DFT results

Task: estimate the r2SCAN+rVV10 result for Y4SbAsTe2 in P2/m.
Answer: volume-normalized absorption cross section of a small nanosphere in water (400–700 nm) 11 μm²/μm³ and volume-normalized absorption cross section of a small nanosphere in water (700–1350 nm) 17 μm²/μm³

Q: What does r²SCAN give for Ge3 La1 Sr1 in Cmcm?
A: The volume-normalized absorption cross section of a small nanosphere in water (400–700 nm) is 16 μm²/μm³ and the volume-normalized absorption cross section of a small nanosphere in water (700–1350 nm) is 6.8 μm²/μm³.

Q: What does r2SCAN+rVV10 give for Eu2SnS4 in Pbam?
A: The volume-normalized absorption cross section of a small nanosphere in water (400–700 nm) is 5.3 μm²/μm³ and the volume-normalized absorption cross section of a small nanosphere in water (700–1350 nm) is 6.7 μm²/μm³.

Q: What does r²SCAN give for Mg2 Sb1 Se1 in R-3m?
A: The volume-normalized absorption cross section of a small nanosphere in water (400–700 nm) is 26 μm²/μm³ and the volume-normalized absorption cross section of a small nanosphere in water (700–1350 nm) is 7.0 μm²/μm³.